r2SCAN with HSE06 band edges gives BaY2Si2O7F2 (space group P-1) (remark: only lower bounds) a n type limit below conduction band of 1.26 eV.